Zn3CuRh2 (Cmmm), (110)-oriented surface by r2SCAN meta-GGA -> γ_surf 1.83 J/m^2
BeCa2N2 (Ibam), (010)-oriented surface by r2SCAN meta-GGA -> γ_surf 0.77 J/m^2
Ti2BaO5 (C2), (110)-oriented surface by r2SCAN meta-GGA -> γ_surf 0.87 J/m^2
Mn3NaO6 (C2/m), (010)-oriented surface, film thickness 12.6 Å by r2SCAN meta-GGA -> γ_surf 0.96 J/m^2
Sn3Pt2 (P63/mmc), (0001)-oriented surface, Sn-terminated, with Pt beneath by r2SCAN meta-GGA -> γ_surf 0.83 J/m^2
GaIn2Sr4 (R-3m), (10-11)-oriented surface, film thickness 9.5 Å by HSEsol (remark: doubtful: it includes the strain energy of another functional's geometry) -> γ_surf 0.69 J/m^2
Gd2Co2Al (Immm), (013) surface by r2SCAN meta-GGA -> γ_surf 1.21 J/m^2
RbH2PO3 (P21/c), (010)-oriented surface, terminated by H (out of H2O), with Rb (out of RbO), a half-occupied layer of P2O2, O (out of RbO), 2 H, O, HO (out of H2O) and O beneath by r2SCAN meta-GGA -> γ_surf 0.19 J/m^2
YbAg2 (I4/mmm), (110) surface, ending in YbAg2 over YbAg2 by r2SCAN meta-GGA -> γ_surf 0.81 J/m^2
BiMnS2Cl (Pnma), (010)-oriented surface, film thickness 7.7 Å by HSE06 hybrid DFT (remark: not the ground state) -> γ_surf 0.33 J/m^2
Pt5MgGe (P4/mmm), (112)-oriented surface, terminated by 2 Pt, with MgPtGe beneath by r2SCAN meta-GGA -> γ_surf 1.55 J/m^2
Nb3O (R-3c), (10-10)-oriented surface by r2SCAN meta-GGA -> γ_surf 2.11 J/m^2
WAgBa3O6F (P21), (001)-oriented surface, a different cut by r2SCAN meta-GGA -> γ_surf 0.51 J/m^2
Al4RuPr (Pmma), (001)-oriented surface by r2SCAN meta-GGA -> γ_surf 1.24 J/m^2
RhZrMg (Pnma), (100)-oriented surface, film thickness 11.1 Å by SevenNet-0 (machine-learned potential) -> γ_surf 1.76 J/m^2
Fe6Ca5O14 (Cm), (22-1)-oriented surface by r2SCAN meta-GGA -> γ_surf 1.02 J/m^2
RuMoNbC (P-6m2), (11-20)-oriented surface, film thickness 7.5 Å by vdW-DF3-opt1 (remark: doubtful: it includes the strain energy of another functional's geometry) -> γ_surf 2.90 J/m^2
CuP4 (P21/c), (010)-oriented surface, film thickness 7.3 Å by MACE-MPA-0 (machine-learned potential) -> γ_surf 0.51 J/m^2
LaNa3O3 (P-31m), (21-31)-oriented surface by r2SCAN meta-GGA (remark: perhaps lowered by a distortion) -> γ_surf 0.30 J/m^2
HgY2O4 (Fd-3m), (100)-oriented surface by r2SCAN meta-GGA (remark: may be polar) -> γ_surf 1.07 J/m^2
TiScGe4 (Amm2), (013)-oriented surface by r2SCAN meta-GGA -> γ_surf 1.15 J/m^2
Fe8MnTa3 (R3m), (11-26)-oriented surface by r2SCAN meta-GGA -> γ_surf 2.78 J/m^2
C12As4N12BrF31 (P1), (10-1)-oriented surface by r²SCAN+rVV10 -> γ_surf 0.11 J/m^2
TlCsF2 (C2/m), (001)-oriented surface, film thickness 16.2 Å by vdW-DF3-opt1 (remark: doubtful: it includes the strain energy of another functional's geometry) -> γ_surf 0.25 J/m^2